Simulation summary

Au2GeSSe2 (space group Cmc21, #36) by DFT (PBEsol) → cell volume V 628.4 Å³, number of formula units Z 4
MgMn5Ti(PO4)6 (space group P1, #1) by r2SCAN+U → volume of the unit cell (37 atoms) 471.4 Å³
Cu2WSe4 (space group I-42m) by r2SCAN+rVV10 → conventional cell volume (Z = 2) 328.7 Å³, volume per atom 23.48 Å³
FrRbHfF6 (space group P63mc, #186) by r2SCAN meta-GGA → unit cell volume (Z = 2) 359.8 Å³
TiTa2Mo (space group F-43m, #216) by LAK → unit-cell volume (Z = 4) 285.6 Å³
MnRhNiAl (space group Pmmm, #47) by DFT (PBEsol) → cell volume 50.47 Å³, number of atoms in the cell 4
ScTlSe2O8 (space group P-3m1, #164) by DFT (PBEsol) → cell volume V 205.7 Å³, number of atoms in the cell 12, volume per atom 17.14 Å³
BaMnTeO6 (space group Imma) by r2SCAN+U → volume of the conventional unit cell 483.5 Å³, number of formula units Z 4, volume per atom 13.43 Å³
BaGa2Al2 (space group C2/m, #12) by DFT (PBE) → volume of the unit cell 470.4 Å³, number of formula units Z 4
InSnCrF6 (space group P3, #143) by r2SCAN+rVV10 (remark: doubtful) → unit cell volume 139.1 Å³, number of atoms in the cell 9, volume per atom 15.46 Å³
CrGeSbO6 (space group P42nm) by r2SCAN+U → conventional cell volume (Z = 2) 185.0 Å³
Sr2Pd5Sn4 (space group Fmmm, #69) by r2SCAN meta-GGA → unit-cell volume (Z = 4) 1021 Å³
TaMoAu (space group Cmmm, #65) by r2SCAN meta-GGA → conventional cell volume (12 atoms) 201.2 Å³
ReSSe (space group P63mc) by DFT-LDA → volume of the conventional unit cell (6 atoms) 106.0 Å³
Mg3(TeO3)2Br2 (space group C2/m, #12) by r2SCAN+rVV10 → cell volume V 460.2 Å³, number of formula units Z 2
Ti2InC (space group P63/mmc) by DFT (PBE) → unit cell volume 122.4 Å³, number of atoms in the cell 8